Q: What does GGA-PBEsol give for GeS in R3m?
A: The volume of the unit cell (hexagonal axes) is 119.8 Å³, the number of atoms in the cell is 6 and the volume per atom is 19.96 Å³.

Q: What does SevenNet-0 (machine-learned potential) give for Ba3Nb2TiO9 in P-3m1?
A: The volume of the conventional unit cell (15 atoms) is 209.3 Å³ and the volume per atom is 13.95 Å³.

Q: What does MACE-MPA-0 (machine-learned potential) give for Ti2CN in P4/mmm?
A: The unit cell volume is 39.37 Å³ and the number of formula units Z is 1.

Q: What does r²SCAN give for AuAg5Pd2Hf4 in I4mm?
A: The cell volume (Z = 2) is 428.9 Å³ and the volume per atom is 17.87 Å³.

Task: estimate the r²SCAN result for rutile CrO2.
Answer: volume of the conventional unit cell 56.52 Å³ and number of formula units Z 2

Q: What does GFN1-xTB (tight binding) give for 4H-Si?
A: The unit cell volume is 176.0 Å³ and the number of atoms in the cell is 8.

Q: What does r²SCAN give for Zr4HO in I4_1md?
A: The cell volume V is 393.4 Å³ and the number of formula units Z is 4.

Q: What does r²SCAN give for Mg3BaTe4 in Pm-3m?
A: The unit cell volume is 256.2 Å³ and the number of formula units Z is 1.

Q: What does r²SCAN give for FeTe in P2/c?
A: The unit cell volume is 216.0 Å³ and the number of formula units Z is 4.

Q: What does GGA-PBEsol give for InAu2Ce in Fm-3m?
A: The unit cell volume (16 atoms) is 342.4 Å³.

Task: estimate the PET-OMat-S+D3(BJ) (machine-learned potential) result for SnCdO2 in P4mm.
Answer: volume of the unit cell 66.32 Å³ and number of formula units Z 1

Q: What does PW91 give for ScAlO3 in P4/mbm?
A: The unit cell volume (Z = 2) is 96.13 Å³.

Q: What does GGA-PBEsol give for AlZn4Sr5 in P4/mmm?
A: The volume of the unit cell (10 atoms) is 284.0 Å³.

Task: estimate the r²SCAN result for AuYLa in Amm2.
Answer: unit cell volume 522.0 Å³, number of atoms in the cell 18 and volume per atom 29.00 Å³

Task: estimate the r²SCAN+U result for OsNi13O14 in R-3.
Answer: cell volume V (hexagonal axes) 781.2 Å³, number of atoms in the cell 84 and volume per atom 9.300 Å³

Q: What does r²SCAN+SOC give for NaCaIrH6 in F-43m?
A: The volume of the conventional unit cell is 370.4 Å³, the number of formula units Z is 4 and the volume per atom is 10.29 Å³.